Calculated properties

[DFT (r2SCAN)] Sc₂IrSn (P4/mmm, #123): interband ε2 (3 eV) = 17, interband ε2 (5 eV) = 13
[DFT (r2SCAN)] La₄PtAu₃ (Pmm2, #25): interband ε2 (3 eV) = 7.4, interband ε2 (5 eV) = 6.5
[DFT (r2SCAN)] Ta₃Nb₃Rh₂ (R32, #155): interband ε2 (3 eV) = 20, interband ε2 (5 eV) = 12
[DFT (r2SCAN)] BaIn2GaSn (Imm2): interband ε2 (3 eV) = 16, interband ε2 (5 eV) = 4.6